DFT results

At the DFT (LDA) level, rutile O2Ru shows a volume of the conventional unit cell (Z = 2) of 60.52 Å³ and a volume per atom of 10.09 Å³.
At the DFT-PBEsol level, F2SeTeY2 (C2/m) shows a unit-cell volume (Z = 4) of 530.7 Å³.
According to revPBE, BC8 Si has a unit-cell volume of 301.7 Å³ and a number of atoms in the cell of 16.
At the PET-OMat-S (machine-learned potential) level, CaMg3As2N6 (P1) shows a volume of the conventional unit cell of 157.7 Å³ and a number of formula units Z of 1.
According to DFT-r2SCAN, GeP2Zn (P-4m2) has a unit-cell volume of 79.44 Å³ and a number of formula units Z of 1.
At the r2SCAN+rVV10 level, NdInSb2 (Cmcm) shows a conventional cell volume (Z = 4) of 484.3 Å³ and a volume per atom of 30.27 Å³.
At the DFT-r2SCAN level, InNi2Sc6 (Immm) shows a cell volume of 737.3 Å³ and a number of formula units Z of 4.
At the r2SCAN+rVV10 level, La4O4Se3 (Amm2) shows a unit cell volume of 459.8 Å³, a number of formula units Z of 2 and a volume per atom of 20.90 Å³.
At the DFT-r2SCAN level, Ag8Ti (I4/mmm) shows a unit cell volume of 312.2 Å³ and a number of atoms in the cell of 18.
According to DFT-PBEsol, BaIr2As2 (I4/mmm) has a unit cell volume of 208.2 Å³ and a number of atoms in the cell of 10.
At the DFT-PBEsol level, Cr4Fe2PtNi3 (P4mm) (remark: doubtful) shows a conventional cell volume (Z = 1) of 113.3 Å³.
At the DFT-PBEsol level, MnTiV2 (Fm-3m) shows a conventional cell volume (16 atoms) of 203.5 Å³.
At the DFT-HSE06 level, orthorhombic perovskite InLaO3 shows a unit-cell volume (20 atoms) of 279.6 Å³ and a volume per atom of 13.98 Å³.
At the PBE+U level, Ni4O12Ti3Tl (R-3) shows a volume of the unit cell (hexagonal axes) of 631.8 Å³, a number of atoms in the cell of 60 and a volume per atom of 10.53 Å³.
According to r2SCAN+rVV10, Se5V2 (Pmmn) has a volume of the conventional unit cell of 396.6 Å³, a number of formula units Z of 2 and a volume per atom of 28.33 Å³.
At the DFT-r2SCAN level, Hf6BAs2 (P-62m) shows a unit-cell volume of 161.2 Å³, a number of atoms in the cell of 9 and a volume per atom of 17.91 Å³.
According to r2SCAN-L, CoGe2Ir (Pmn21) has a conventional cell volume of 118.7 Å³ and a number of formula units Z of 2.
According to DFT-HSE06, Ni5In3 (Cmmm) has a volume of the conventional unit cell of 223.0 Å³ and a number of formula units Z of 2.
According to DFT-r2SCAN, elpasolite Cl6Cs2NaTb has a cell volume (40 atoms) of 1250 Å³ and a volume per atom of 31.24 Å³.
According to vdW-DF, CCaSeZr (P3m1) has a unit-cell volume (4 atoms) of 109.3 Å³.
According to DFT-PBEsol, AlBF4S (F-43m) has a cell volume V (28 atoms) of 322.3 Å³.
At the Stillinger-Weber (force field) level, Hg5SSe4 (R3m) shows a unit-cell volume (hexagonal axes, 30 atoms) of 824.9 Å³.
According to DFT-r2SCAN, MoP2Ru3 (Pmc21) has a conventional cell volume (Z = 2) of 159.4 Å³ and a volume per atom of 13.28 Å³.
According to PET-OMat-S+D3(BJ) (machine-learned potential), C4H5N3O2 (P1) has a cell volume (Z = 1) of 131.5 Å³ and a volume per atom of 9.393 Å³.